Simulation summary

Calculations on Fe3Os2 (space group R-3m, #166) with DFT-r2SCAN yield a magnetization M of 0.52 μ_B/atom.
Calculations on Y3CuO6 (space group Cmmm, #65) with r²SCAN+rVV10 yield a magnetization M of 0.00 μ_B/atom.